Calculated properties

vdW-DF-cx predicts that KCuH2 (C2/m) has a formation energy of -0.19 eV per atom.
r2SCAN+rVV10 predicts that Cs2PdI2Br2 (Pmm2) has an electrons per atom (filled shells, Br 4p) of 5.5 and a band centre from the valence band top (filled shells, Br 4p) of -1.90 eV.
HSE predicts that LAMOX (P1) has an electronic permittivity of 4.10, a refractive index of 2.02, a birefringence of 0.098, a reflectance below the gap of 0.115 and an electronic polarisability of 22.5 Å³ per formula unit.
HSE gives the (101) surface of Ruddlesden-Popper SrLa2Al2O7 (I4/mmm) (ending in O over La, from the bulk band edges) a surface ionization energy of 4.83 eV.
r2SCAN+U predicts that K3Ta2MoO9 (C2/m) has a nearest neighbours (Mo–O) of 1.89 Å, a nearest neighbours (Ta–O) of 1.95 Å and a nearest neighbours (K–O) of 2.78 Å.
r2SCAN+rVV10 gives Cu2NbSe4 (P-42m) a states at the Fermi level of 0.59 per eV per atom.
r2SCAN+U gives MnTe6O13 (R-3) (300 K) a lattice thermal conductivity of 1.4 W/(m K), an isotopically pure lattice thermal conductivity of 1.4 W/(m K), a lattice thermal conductivity in 100 nm grains of 1.2 W/(m K), a lattice thermal diffusivity of 0.64 mm²/s, an isochoric heat capacity of 2.23 MJ/(m³ K) and a heat capacity weighted anharmonic linewidth percent of frequency of 3.9.
DFT-LDA predicts that Hf4TiBN4 (I4/m) (remark: doubtful: it includes the strain energy of another functional's geometry) has a formation energy of -1.84 eV per atom.
r²SCAN predicts that Cu2F3 (Imm2) has a site moments (Cu) of 0.42 μB.
HSE06+SOC gives GaAs0.9375Sb0.0625/Ge on MgS0.9375Te0.0625(110) (remark: this method failed a lab check: barrier for electrons) an electron barrier from the first layer into the second of 0.0149 eV.
r2SCAN with HSE06 band edges predicts that a La atom occupying a Ba lattice site in Ba4TiN4 (P-1) (2i site at (0.21, 0.01, 0.06)) (remark: further charges may be stable) has a transition level below conduction band (+1/0) of 0.02 eV.
r²SCAN predicts that RhSbAs (P21/c) has a nearest neighbours (Rh–As) of 2.45 Å and a nearest neighbours (Rh–Sb) of 2.65 Å.
r2SCAN+SOC predicts that electrons as charge carriers in Ba3Ag2Zn2P4 (P-3m1) (remark: The undoped crystal's own electrons and holes change the coefficient by 10 μV/K or more up to 10²⁰ per cm³ at 300 K, up to 10²⁰ at 600 K and up to 10²⁰ at 900 K, and the second set's often at heavier doping and lower temperature too. Those values, of which some even have their sign reversed, hang on the overlap, and on giving electrons and holes the same relaxation time. r2SCAN can close a real gap) has a Seebeck coefficient at 300 K (doping 1e+21 per cm³) of -38 μV/K.
r2SCAN+U gives BaSr2CrO5 (I4/mcm) (at 300 K) a median free path (heat carriers) of 7.0 nm, a median speed (heat carriers) of 2.5 km/s and a median lifetime (heat carriers) of 2.7 ps.
r2SCAN+rVV10 with HSE06 band edges gives the Pt(001)–PbWO4(001) interface an electron barrier of 2.32 eV.
HSE gives Ba5PN5 (C2/m) a calculated band gap of 0.00 eV.
r²SCAN predicts that Ba4GeC3 (C2/m) has a magnetic moment of 0.00 μB per atom.
r²SCAN gives CaMgAg4In2 (R-3m) a permittivity at 633 nm (ε1) of -16 and a permittivity at 633 nm (ε2) of 22.
r2SCAN+U shifted to the HSE06 gap gives NiInGaF6 (P312) a refractive index at long wavelengths of 1.61, an electronic permittivity of 2.60, a refractive index at 589 nm of 1.65, a birefringence at long wavelengths of 0.016, a birefringence at 589 nm of 0.022 and a Abbe number of 25.
r2SCAN+rVV10 shifted to the HSE06 gap gives Rb3PrTb2Te6 (C2/m) (remark: 4f levels left out) a calculated onset above band gap of 0.82 eV, an onset of direct absorption at 10 per μm of 2.86 eV, a direct absorption at 589 nm of 0.00 per μm and an efficiency of an ideal solar cell 0.5 μm thick by direct absorption of 5.4 %.
r2SCAN shifted to the HSE06 gap gives La3Mg2Sb3O14 (R-3m) a refractive index at long wavelengths of 1.92, an electronic permittivity of 3.69, a refractive index at 589 nm of 1.95, a birefringence at long wavelengths of 0.009, a birefringence at 589 nm of 0.010 and a Abbe number of 42.
r²SCAN gives La2Zn3In5 (Ibam) a states at the Fermi level of 0.27 per eV per atom.
r²SCAN predicts that Mn8Co2C (Pmmm) has a volume of 12.2 Å³ per atom.
r2SCAN+rVV10 gives amorphous Si0.53La0.3Hf0.17O1.85 (remark: a learned potential made the glass) a density of 4.78 g/cm³.